DFT results

Task: estimate the DFT-PBEsol result for tetragonal rubidium cobalt selenide (RbCo2Se2) (space group No. 139) (remark: other calculations of this phase find no net moment).
Answer: total spin moment per formula unit 1.77 μB